{"formula": "tetragonal La2 Pd1 Si3 Zn4", "sg": "#115", "xc": "r²SCAN", "volume-normalized absorption cross section of a small nanosphere in water (400–700 nm) [μm²/μm³]": 13, "volume-normalized absorption cross section of a small nanosphere in water (700–1350 nm) [μm²/μm³]": 4.7}
{"formula": "orthorhombic Ge1 Pt1 S1", "sg": "#29", "case": "conduction electrons", "xc": "r2SCAN + SOC", "remark": "The undoped crystal's own electrons and holes change the coefficient by 10 μV/K or more up to 10¹⁸ per cm³ at 900 K, and the second set's often at heavier doping and lower temperature too. Those values hang on the gap, and on giving electrons and holes the same relaxation time. r2SCAN usually makes a gap too narrow. HSE06 gives these bands a gap of 1.39 eV", "thermoelectric power at 900 K and a carrier density of 1e+18 cm⁻³ [μV/K]": -585, "thermoelectric power at 900 K and a carrier density of 1e+19 cm⁻³ [μV/K]": -426, "thermoelectric power at 900 K and a carrier density of 1e+20 cm⁻³ [μV/K]": -244, "thermoelectric power at 900 K and a carrier density of 1e+21 cm⁻³ [μV/K]": -117}
{"formula": "cubic Al1 Co1 Cu1 Ta1", "sg": "#216", "xc": "r²SCAN", "remark": "without LO-TO splitting", "highest-frequency Γ mode without LO–TO splitting [cm^-1]": 307}
{"formula": "monoclinic B2 S4 Sr1", "sg": "#14", "case": "(010)-oriented surface, top layer S, then B", "xc": "r²SCAN", "surface relaxation Δz of the outer S atoms (relative to the slab center, outward positive) [Å]": -0.26}
{"formula": "hexagonal Ca1 P4 Ru6", "sg": "#187", "xc": "r²SCAN", "real part of the relative permittivity at 633 nm": 3.8, "ε″(633 nm)": 20}
{"formula": "spinel CdAl2Se4", "xc": "r²SCAN", "electric field gradient V_zz at Cd [×10²¹ V/m²]": 0.00, "electric field gradient V_zz at Al [×10²¹ V/m²]": -0.36, "EFG asymmetry parameter η at the Al site": 0.00, "magnitude of the Al quadrupole coupling constant [MHz]": 1.27, "position of the highest-frequency peak in the aluminum NQR spectrum [MHz]": 0.380, "electric field gradient V_zz at Se [×10²¹ V/m²]": 2.54}
{"formula": "Ba2Pt4CuSb3", "sg": "P-4m2", "xc": "r²SCAN", "interband ε_2 at 0.5 eV": 36, "interband ε_2 at 0.75 eV": 23, "interband ε_2 at 1 eV": 16, "interband ε_2 at 1.25 eV": 14, "interband ε_2 at 1.5 eV": 16, "interband ε_2 at 2 eV": 13}
{"formula": "hexagonal C5 Mo1 Ti4", "sg": "#194", "case": "double counting: fixed, bands: pbesol, kelvin: 600", "xc": "PBEsol+DMFT at 600 K with a fixed double counting", "DMFT magnetic-ion character of the band-edge states (lesser of the two edge values, 0 if there is no gap or a broad band defines it) [%]": 0.00}
{"formula": "tetragonal Ge1 Pb1 Pt5", "sg": "#123", "xc": "r²SCAN", "heat of formation [eV per atom]": -0.26}
{"formula": "trigonal Pb1 S2 Sn1", "sg": "#156", "case": "neutral hydrogen interstitial defect, 36-atom simulation cell, with respect to the elemental phases", "xc": "DFT-LDA", "E_f [eV]": 0.77}
{"formula": "SrMgNi8Sn4", "sg": "I422", "xc": "r²SCAN", "strontium 4d density of states at the Fermi energy per eV per strontium atom": 0.30, "nickel 3d density of states at the Fermi energy per eV per nickel atom": 0.56, "tin 5s density of states at the Fermi energy per eV per tin atom": 0.050, "tin 5p density of states at the Fermi energy per eV per tin atom": 0.37}
{"formula": "orthorhombic As2 Ca1 Sn1 Zn1", "sg": "#36", "xc": "HSE", "theoretical direct band gap [eV]": 1.32, "theoretical fundamental gap including spin–orbit effects [eV]": 1.20, "theoretical minimum direct band gap with spin-orbit coupling [eV]": 1.31}
{"formula": "cubic RbI (110) with a rhombohedral AlF3 (01-12) overlayer", "xc": "r2SCAN+rVV10", "interface separation energy [J/m^2]": 0.45, "shortest nearest-neighbor distance across the interface [Å]": 2.80, "interface dipole [eV]": 2.09}
{"formula": "hexagonal Ba1 O9 Si4", "sg": "#188", "case": "Ba_i diffusion, ion charge: 2, path: the easiest", "xc": "HSE06 on a learned potential's paths", "E_m [eV]": 3.56}
{"formula": "orthorhombic Mg1 Rb2 S4 Si1", "sg": "#70", "xc": "r2SCAN+rVV10 shifted to the HSE06 gap", "RI at 589 nm (along a)": 1.98, "refractive index for 589 nm light polarised parallel to the b-axis": 1.94, "refractive index along the c axis at 589 nm": 1.92}
{"formula": "C20H20I3N4O2Re", "sg": "P-1", "xc": "r2SCAN+rVV10", "shear modulus μ [GPa]": 3.7, "tensile modulus [GPa]": 9.8, "Poisson coefficient": 0.34, "density ρ [g/cm³]": 2.43, "bulk modulus [GPa]": 9.9, "universal anisotropy index A^U": 7.8}
{"formula": "BaMg2Pb2", "sg": "P4/nmm", "case": "electrons", "xc": "r2SCAN + SOC", "remark": "The undoped crystal's own electrons and holes change the coefficient by 10 μV/K or more up to 10²⁰ per cm³ at 300 K, up to 10²¹ at 600 K and up to 10²¹ at 900 K, and the second set's often at heavier doping and lower temperature too. Those values hang on the overlap, and on giving electrons and holes the same relaxation time. r2SCAN can close a real gap. HSE06 gives these bands no gap", "maximum power factor per unit relaxation time (PF/τ) at 600 K [×10¹⁰ W/(m K² s)]": 30, "maximum power factor per unit relaxation time (PF/τ) at 900 K [×10¹⁰ W/(m K² s)]": 41}
{"formula": "orthorhombic Ba1 Co1 O1 S1", "sg": "#63", "case": "(100)-oriented surface, top layer Ba1 Co1 O1 S1, then Ba1 Co1 O1 S1", "xc": "r²SCAN", "local moment on the cobalt atoms nearest the surface [μB]": 2.07}
{"formula": "wolframite InTaO4", "sg": "#13", "xc": "rVV10", "second-order elastic constant C33 [GPa]": 279, "second-order elastic constant C44 [GPa]": 72.7, "second-order elastic constant C66 [GPa]": 66.3}
{"formula": "FrK4F5", "sg": "C2/m", "xc": "r²SCAN", "hole effective mass along the b axis [m_0]": 18}
{"formula": "Ca3PN3", "sg": "P4/mmm", "case": "on the lattice of Ca3BN3", "xc": "r²SCAN", "density of electronic states g(E) within roughly 0.2 eV on either side of the Fermi level [states/eV per atom]": 0.407}
{"formula": "glassy Te39Ge32Si29", "xc": "r2SCAN+rVV10", "remark": "a learned potential made the glass", "density ρ [g/cm³]": 4.69}
{"formula": "Sr4Hf0.714Ti2.286O10", "sg": "I4/mmm", "case": "random alloy", "xc": "HSE", "theoretical fundamental gap including spin–orbit effects [eV]": 3.57, "theoretical direct band gap [eV]": 3.90, "theoretical band-gap bowing [eV]": 1.31}
{"formula": "hexagonal Mo1 Ru7", "sg": "#187", "xc": "r²SCAN", "mean Mo on-site force constant [N/m]": 217, "mean Ru on-site force constant [N/m]": 233}